Calculated properties

Q: What does r2SCAN+U give for orthorhombic LuFeO₃ in Pnma?
A: The energy above the convex hull is 0.0 meV atom⁻¹ and the ρ_calc is 8.44 g/cm^3.
Measurements on it find a density of 8.46 g/cm³ (single crystal, X-ray density, X-ray diffraction).